Computed values

Compound & Symmetry & System & Theory & Electronic density of states near the Fermi level (within about 0.2 eV) [states/eV per atom] \\
\hline
MgZnSSe & No. 10 & at a pressure of 9 GPa & PBEsol+D3(BJ)-ATM & 0.165 \\